tetragonal TiNbAl6 intermetallic (P4/mmm) by hybrid DFT (HSE06) => volume of the unit cell 125.6 Å³, number of formula units Z 1
hexagonal yttrium palladium phosphide Y2Pd12P7 (P-6) by r2SCAN+rVV10 => volume of the unit cell (21 atoms) 321.9 Å³
orthorhombic lithium cadmium tin telluride Li2CdSnTe4 (Pmn2_1) by r2SCAN+rVV10 => volume of the unit cell 521.4 Å³, number of formula units Z 2
hexagonal lanthanum chloride LaCl (P6_3/mmc) by r2SCAN+rVV10 => volume of the unit cell (4 atoms) 104.2 Å³
MnNiO2 (P2/m) by LAK => volume of the unit cell 41.02 Å³, number of formula units Z 1
Ti3AlP4 (P2/m) by r2SCAN+rVV10 => volume of the unit cell (Z = 4) 530.6 Å³
AlGeSe (P-3m1) by r2SCAN+D4 => volume of the unit cell 145.6 Å³, number of formula units Z 2
trigonal Np2O2S (P-3m1) by DFT (r2SCAN) => volume of the unit cell (5 atoms) 91.30 Å³
cubic iron germanide Fe7Ge (Fm-3m) by DFT (r2SCAN) => volume of the unit cell (32 atoms) 389.8 Å³
LiErTa (P63/mmc) by PET-OMat-S (machine-learned potential) => volume of the unit cell 122.3 Å³, number of atoms in the cell 6
orthorhombic niobium palladium silicide NbPdSi (Pnma) by DFT (PBE) => volume of the unit cell (12 atoms) 183.5 Å³
cubic cesium tantalum sulfide Cs3TaS4 (I-43m) by DFT (PBE) => volume of the unit cell 624.0 Å³, number of atoms in the cell 16, volume per atom 39.00 Å³
pyrite-type CoSe2 by vdW-DF-cx => volume of the unit cell 191.6 Å³, number of formula units Z 4, volume per atom 15.97 Å³
ScYN2 (P3m1) by DFT (PBEsol) => volume of the unit cell 60.55 Å³, number of atoms in the cell 4
tetragonal barium magnesium zinc germanide Ba4Mg3ZnGe4 (I-42m) by DFT (PBEsol) => volume of the unit cell (24 atoms) 650.3 Å³, volume per atom 27.10 Å³
rhombohedral lead mercury iodide PbHgI4 (R-3m) by r2SCAN+rVV10 => volume of the unit cell (hexagonal axes, 18 atoms) 703.4 Å³